Q: What does RPBE give for C15 MgCu2?
A: The hydrogen adsorption energy calculated with the RPBE functional is -0.28 eV.

Q: What does RPBE give for beta-PrZnPO(0001) surface?
A: The hydrogen adsorption energy calculated with the RPBE functional is 1.43 eV.